Pb4SnS2Se3 in R3m | PBEsol | average volume per atom 26.9 Å³ per atom